Calculated properties

r2SCAN+rVV10 predicts that monoclinic AcNaSe4Si (P2_1/m, monoclinic) has an avg. Bader vol. (Na) of 10.8 Å3, an avg. Bader vol. (Ac) of 25.2 Å3, an avg. Bader vol. (Si) of 7.9 Å3 and an avg. Bader vol. (Se) of 37.4 Å3.
r2SCAN+rVV10 predicts that FrFe2Se3 (Cmcm) has an electron effective mass along c of 3.6 m_e, an electron effective mass along b of 5.7 m_e and an electron effective mass along [100] of 6.7 m_e.
r2SCAN+rVV10 predicts that Tl3Cr2NpSe6 (C2/m) has a V/N of 25.1 Å³ per atom.
r2SCAN meta-GGA gives glassy 76.5HfO2·14.8La2O3·8.6Al2O3 (remark: a learned potential made the glass) a DC dielectric constant of 18.531.
r2SCAN meta-GGA gives tetragonal Mn3RhSc2Si4 (P-4m2, tetragonal) a ρλ along the worst axis of 30.9 ×10⁻¹⁶ Ω m² and a transport spin polarization of -53 %.
r2SCAN meta-GGA gives monoclinic BaNi3Si2 (C2/m, monoclinic) a barium electric field gradient (Vzz) of -13.6 ×10²¹ V/m², a Ba quadrupolar asymmetry parameter ηQ of 0.24, an absolute value of eQV_zz/h at the barium nucleus of 77.4 MHz and a highest-frequency Ba NQR line of 39.1 MHz.
HSE06 hybrid DFT gives hexagonal BeCrS7Sm3 (P6_3, hexagonal) (remark: 4f levels left out) a computed lowest direct bandgap of 2.11 eV.
r2SCAN meta-GGA predicts that a neutral F-site vacancy in orthorhombic indium oxyfluoride (Fddd, orthorhombic) (F-rich conditions) has an energy of formation with atoms fixed at their unrelaxed positions of 4.73 eV.